When a (0001) slab of Pd2 Sn1 Ti2 (R-3m) (film thickness 4.7 Å) is calculated with PBEsol+DMFT, the electronic specific-heat coefficient γ is 32.495 mJ/(mol K²).

When Al1 B1 Hf1 Ti2 (P4/mmm) (with the lattice vectors of HfTi2InB) is calculated with PBEsol+DMFT, the electronic specific-heat coefficient γ is 8.355 mJ/(mol K²).

We ran PBEsol+DMFT on Co4 Ru1 Zr1 (F-43m) and found that its electronic specific-heat coefficient γ is 71.94 mJ/(mol K²).

When ScNiPdIn (F-43m) is calculated with PBEsol+DMFT, the electronic specific-heat coefficient γ is 6.180 mJ/(mol K²).

When In2 Li1 Ru1 (Fm-3m) is calculated with PBEsol+DMFT, the electronic specific-heat coefficient γ is 5.436 mJ/(mol K²).

When Co4 Ni1 Ti1 (F-43m) is calculated with PBEsol+DMFT, the electronic specific-heat coefficient γ is 80.28 mJ/(mol K²).

When a (100) slab of Al1 Fe2 Zn1 (I-4m2) (film thickness 3.6 Å) is calculated with PBEsol+DMFT, the electronic specific-heat coefficient γ is 84.76 mJ/(mol K²).

We ran PBEsol+DMFT on B2 Fe5 Si1 (I4/mcm) (+1.6% uniaxial deformation along [100]) and found that its electronic specific-heat coefficient γ is 96.48 mJ/(mol K²).

We ran PBEsol+DMFT on Fe1 Hf2 N1 (P6_3/mmc) and found that its electronic specific-heat coefficient γ is 10.300 mJ/(mol K²).

When Ga1 La1 Ni2 (P6_3/mmc) is calculated with PBEsol+DMFT, the electronic specific-heat coefficient γ is 9.820 mJ/(mol K²).

We ran PBEsol+DMFT on FeIr8 (I4/mmm) (+2% biaxial strain in the (001) plane) and found that its electronic specific-heat coefficient γ is 31.995 mJ/(mol K²).

When NbZrN2 (P-6m2) is calculated with PBEsol+DMFT, the electronic specific-heat coefficient γ is 3.376 mJ/(mol K²).

We ran PBEsol+DMFT on Co3 Ta1 (Fmmm) and found that its electronic specific-heat coefficient γ is 31.796 mJ/(mol K²).

We ran PBEsol+DMFT on an isolated sheet of Se6 Ti2 V1 (C2/m) (2-layer-thick film) and found that its electronic specific-heat coefficient γ is 27.648 mJ/(mol K²).

When N3 O1 S1 Ti4 (Cm) (under biaxial strain of +0.8% in the (001) plane) is calculated with PBEsol+DMFT, the electronic specific-heat coefficient γ is 11.646 mJ/(mol K²).

We ran PBEsol+DMFT on Pt2NiCuAl2 (R3m) (+6.75% shear strain between [1-100] and [11-20]) and found that its electronic specific-heat coefficient γ is 11.376 mJ/(mol K²).